Simulation summary

We ran PET-OMat-S (machine-learned potential) on Mg3Se4Zn [R-3m] and found that its volume of the conventional unit cell (hexagonal axes) is 493.2 Å³ and its number of formula units Z is 3.

We ran r2SCAN on BaCs4O12U3 [Im-3] and found that its volume of the conventional unit cell (Z = 2) is 739.2 Å³.

When Cs2MgSTe2Zn [Cm] is calculated with PET-OMAD-S (machine-learned potential), the volume of the conventional unit cell (Z = 2) is 475.3 Å³.

When diamond-cubic Ge is calculated with SevenNet-l3i5 (machine-learned potential), the volume of the conventional unit cell is 190.1 Å³ and the number of atoms in the cell is 8.

When HfN2TiZr2 [Amm2] is calculated with MACE-MPA-0 (machine-learned potential), the volume of the conventional unit cell is 181.6 Å³ and the number of formula units Z is 2.

When C2Ge2Nb3Ti [P3m1] is calculated with PET-OMat-S (machine-learned potential), the volume of the conventional unit cell (8 atoms) is 114.1 Å³.

We ran r2SCAN+U on KFeO2 [I-42d] and found that its volume of the conventional unit cell is 252.0 Å³, its number of atoms in the cell is 16 and its volume per atom is 15.75 Å³.

We ran r2SCAN on ZrRh [Pnma] and found that its volume of the conventional unit cell (8 atoms) is 144.7 Å³.

We ran r2SCAN+U on Cs4F12Ti3 [Immm] and found that its volume of the conventional unit cell is 672.2 Å³ and its number of atoms in the cell is 38.

When O6Pb2SnTi [P4mm] is calculated with LDA+U, the volume of the conventional unit cell (Z = 1) is 128.9 Å³ and the volume per atom is 12.89 Å³.

We ran rev-vdW-DF2 on Pb3SnO4 [I4mm] and found that its volume of the conventional unit cell (32 atoms) is 635.1 Å³.

We ran PBE on Cl2Mg [Pnma] and found that its volume of the conventional unit cell is 280.7 Å³, its number of atoms in the cell is 12 and its volume per atom is 23.39 Å³.

We ran r2SCAN on Mg7Tl [P-6m2] and found that its volume of the conventional unit cell is 180.2 Å³ and its number of formula units Z is 1.

We ran PBEsol on Hf2As2S [P-3m1] and found that its volume of the conventional unit cell (5 atoms) is 106.3 Å³ and its volume per atom is 21.26 Å³.

We ran r2SCAN+rVV10 on Al4Co2Mn [R-3m] (remark: not the ground state) and found that its volume of the conventional unit cell (hexagonal axes) is 276.4 Å³ and its number of formula units Z is 3.

We ran r2SCAN on AuCu4Tb [F-43m] and found that its volume of the conventional unit cell is 351.7 Å³ and its number of atoms in the cell is 24.

We ran r2SCAN on Cu2S [Cmcm] and found that its volume of the conventional unit cell is 194.4 Å³, its number of formula units Z is 4 and its volume per atom is 16.20 Å³.

When AlCuS2 [P63/mmc] is calculated with PET-OMat-S (machine-learned potential), the volume of the conventional unit cell (8 atoms) is 150.9 Å³.

We ran r2SCAN on Al4Ga2P3Sb3 [P-4m2] and found that its volume of the conventional unit cell is 294.6 Å³, its number of atoms in the cell is 12 and its volume per atom is 24.55 Å³.

When PNS2Cl6 [Immm] is calculated with PET-OMAD-S+D3(BJ) (machine-learned potential), the volume of the conventional unit cell is 430.8 Å³, the number of formula units Z is 2 and the volume per atom is 21.54 Å³.

We ran r2SCAN+rVV10 on Li2PdSb [F-43m] and found that its volume of the conventional unit cell (16 atoms) is 252.2 Å³ and its volume per atom is 15.76 Å³.

We ran optB88-vdW on Li8SO3 [Pm-3m] and found that its volume of the conventional unit cell (Z = 1) is 123.1 Å³.

We ran PBE on Os3Ta [Pm-3m] and found that its volume of the conventional unit cell is 60.68 Å³ and its number of formula units Z is 1.

When Mg2ScVO6 [R3] is calculated with PBEsol, the volume of the conventional unit cell (hexagonal axes, 30 atoms) is 310.5 Å³.